Formula, Symmetry, System, Theory, Result, experiment
rhombohedral Pd2AlSn4, #166, -, DFT (r2SCAN), energy above hull 100 meV/atom; cohesive energy 3.86 eV/atom; states at Fermi level 0.36 per eV per atom; unenhanced Sommerfeld coefficient 5.95 mJ/(mol K²); density 7.72 g/cm³; formation energy with spin-orbit coupling -0.305 eV/atom, -
MgAl2O4 spinel, Fd-3m, -, DFT (r2SCAN), vibrational entropy (50 K) 1.4 J/(mol K); vibrational entropy (100 K) 8.4 J/(mol K); vibrational entropy (200 K) 40.6 J/(mol K); vibrational entropy (298 K) 79.1 J/(mol K); vibrational entropy (600 K) 175.7 J/(mol K); vibrational entropy (1000 K) 258.3 J/(mol K), "standard entropy = 19.3 cal/(mol K) (spinel, 298 K)"
rhombohedral Hf3Nb3Sn2, #155, "superlattice, 1/1 stacking", PBEsol+DMFT, electronic heat capacity coefficient γ 27.120 mJ/(mol K²), -
orthorhombic ZnCO3, #62, -, DFT (r2SCAN), vibrational entropy (50 K) 5.0 J/(mol K); vibrational entropy (100 K) 21.0 J/(mol K); vibrational entropy (200 K) 56.0 J/(mol K); vibrational entropy (298 K) 84.5 J/(mol K); vibrational entropy (600 K) 148.0 J/(mol K); vibrational entropy (1000 K) 204.5 J/(mol K), "ZnCO3 (trigonal, R-3c): standard entropy = 82 J/(mol K)"
triclinic Ge12Si17P3, #1, -, DFT (r2SCAN), energy above hull 81 meV/atom; cohesive energy 4.21 eV/atom; states at Fermi level 0.18 per eV per atom; unenhanced Sommerfeld coefficient 14.1 mJ/(mol K²); density 3.58 g/cm³, -
cubic Sr2MgRuO6, #225, -, DFT (r2SCAN), energy above hull 0.0 meV/atom; cohesive energy 5.24 eV/atom; states at Fermi level 0.33 per eV per atom; unenhanced Sommerfeld coefficient 7.7 mJ/(mol K²); density 5.44 g/cm³, -
alpha-Ni2P2O7, -, -, r2SCAN+U, vibrational entropy (50 K) 8 J/(mol K); vibrational entropy (100 K) 36 J/(mol K); vibrational entropy (200 K) 107 J/(mol K); vibrational entropy (298 K) 169 J/(mol K); vibrational entropy (600 K) 317 J/(mol K); vibrational entropy (1000 K) 443 J/(mol K), -
tetragonal ScHfRu2, #123, -, DFT (r2SCAN), energy above hull 0.0 meV/atom; cohesive energy 6.51 eV/atom; states at Fermi level 0.40 per eV per atom; unenhanced Sommerfeld coefficient 3.76 mJ/(mol K²); density 10.7 g/cm³; formation energy with spin-orbit coupling -0.763 eV/atom, -
Ta2Zr2Ru, I4/mmm, on the lattice of Ta2Nb2Ru, PBEsol+DMFT, electronic heat capacity coefficient γ 11.400 mJ/(mol K²), -
Ba2Mg5Ga3, Ibam, -, DFT (r2SCAN), energy above hull 55 meV/atom; cohesive energy 2.38 eV/atom; states at Fermi level 0.61 per eV per atom; unenhanced Sommerfeld coefficient 14.3 mJ/(mol K²); density 3.67 g/cm³, -
tetragonal RbLiHgS2, #119, -, "a learned potential, harmonic, on a structure that the potential relaxed and DFT didn't", ratio of the lowest phonon gap's upper edge to its lower (1 if there is no gap) by a learned potential 1.14; zero-point energy by a learned potential 31.7 meV per atom; vibrational entropy at 298 K by a learned potential 187.0 J/(mol K), -
trigonal Ti4Fe3Co2, #164, -, DFT (r2SCAN), energy above hull 49 meV/atom; cohesive energy 4.95 eV/atom; states at Fermi level 0.41 per eV per atom; unenhanced Sommerfeld coefficient 8.64 mJ/(mol K²); density 6.63 g/cm³, -
cubic ordered Hf0.5Zr0.5Mn2, #216, "+1% [110] uniaxial strain, lateral dimensions fixed", PBEsol+DMFT, electronic heat capacity coefficient γ 27.495 mJ/(mol K²), -
orthorhombic Ni5B2, #65, -, PBEsol+DMFT, electronic heat capacity coefficient γ 36.225 mJ/(mol K²), -
monoclinic Th2CoSi2, #12, -, DFT (r2SCAN), energy above hull 29 meV/atom; cohesive energy 5.87 eV/atom; states at Fermi level 0.71 per eV per atom; unenhanced Sommerfeld coefficient 8.40 mJ/(mol K²); density 9.07 g/cm³; formation energy with spin-orbit coupling -0.695 eV/atom, -
trigonal Ba3CrNb2O9, #164, -, r2SCAN+U, vibrational entropy (50 K) 20 J/(mol K); vibrational entropy (100 K) 80 J/(mol K); vibrational entropy (200 K) 212 J/(mol K); vibrational entropy (298 K) 322 J/(mol K); vibrational entropy (600 K) 555 J/(mol K); vibrational entropy (1000 K) 740 J/(mol K), -